When Ru6CoRh (Pm-3) is calculated with PBEsol+DMFT, the electronic heat capacity coefficient γ is 24.792 mJ/(mol K²).